Computed values

## cubic AlN (aluminum nitride) (Fm-3m, no. 225)
r²SCAN+rVV10 results
volume of the conventional unit cell (8 atoms): 65.45 Å³

## tetragonal intermetallic Pt2CuIn (P4/mmm, no. 123)
MACE-MPA-0 (machine-learned potential) results
volume of the conventional unit cell (4 atoms): 63.43 Å³
volume per atom: 15.86 Å³

## rhombohedral Na2CdZnF6 (sodium cadmium zinc fluoride) (R-3, no. 148)
r2SCAN results
cell volume V (hexagonal axes): 405.9 Å³
number of formula units Z: 3

## monoclinic Al7Cu4GeO16 (P2/m, no. 10)
r²SCAN+U results
cell volume V (Z = 1): 266.3 Å³

## tetragonal BeCu2I4 (beryllium copper iodide) (I-42m, no. 121)
r2SCAN results
conventional cell volume (14 atoms): 415.6 Å³
volume per atom: 29.68 Å³

## hexagonal Ru7As (ruthenium arsenide) (P-6m2, no. 187)
r2SCAN results
unit-cell volume (8 atoms): 109.3 Å³

## tetragonal MoGaAs (molybdenum gallium arsenide) (P4/nmm, no. 129)
r2SCAN results
volume of the conventional unit cell: 94.44 Å³
number of atoms in the cell: 6

## orthorhombic ordered GeSe0.25Te0.75 (Cmmm, no. 65)
r2SCAN results
unit cell volume: 408.5 Å³
number of atoms in the cell: 16
volume per atom: 25.53 Å³

## red ZnP2
PET-MAD-S 1.6 (machine-learned potential) results
unit cell volume (Z = 8): 472.4 Å³

## trigonal Zn2Mg4Se5Te (P3m1, no. 156)
BEEF-vdW results
unit-cell volume (12 atoms): 327.2 Å³

## monoclinic intermetallic Ag2Cu7 (C2/m, no. 12)
r2SCAN results
conventional cell volume (Z = 2): 230.5 Å³

## monoclinic Al2GaInN3As (Pm, no. 6)
PBEsol results
unit cell volume: 113.7 Å³
number of formula units Z: 1

## cubic BaMoSe3 (barium molybdenum selenide) (Pm-3m, no. 221)
HSE06 results
unit-cell volume (5 atoms): 125.7 Å³
volume per atom: 25.13 Å³

## orthorhombic intermetallic Zr3Fe (Cmcm, no. 63)
r2SCAN results
conventional cell volume (Z = 4): 318.9 Å³

## hexagonal AlB2 (aluminum boride) (P6/mmm, no. 191)
r2SCAN results
volume of the conventional unit cell: 25.38 Å³
number of atoms in the cell: 3

## orthorhombic Tl4AgInH8 (thallium silver indium hydride) (Cmmm, no. 65)
WC results
unit cell volume: 486.2 Å³
number of formula units Z: 2
volume per atom: 17.36 Å³

## orthorhombic SnSO (P21212, no. 18)
rVV10 results
unit cell volume (12 atoms): 236.6 Å³

## trigonal CaMg2As2 (calcium magnesium arsenide) (P-3m1, no. 164)
PBEsol results
volume of the unit cell: 114.7 Å³
number of atoms in the cell: 5

## hexagonal intermetallic ScTi6W (P-6m2, no. 187)
PBEsol results
volume of the unit cell: 136.1 Å³
number of atoms in the cell: 8

## tetragonal SrPtGe3 (strontium platinum germanide) (I4mm, no. 107)
LAK results
conventional cell volume (10 atoms): 212.2 Å³

## monoclinic Ni4Hf8As3P (Cm, no. 8)
PBEsol results
unit-cell volume: 527.4 Å³
number of formula units Z: 2

## tetragonal HfZrTi2P2 (hafnium zirconium titanium phosphide) (I4mm, no. 107)
r2SCAN results
unit cell volume: 195.0 Å³
number of atoms in the cell: 12
volume per atom: 16.25 Å³

## face-centered cubic Al
r2SCAN results
unit cell volume: 63.36 Å³
number of atoms in the cell: 4

## monoclinic Ga4P3As (Cm, no. 8)
r²SCAN+D3(BJ) results
volume of the conventional unit cell: 328.9 Å³
number of formula units Z: 2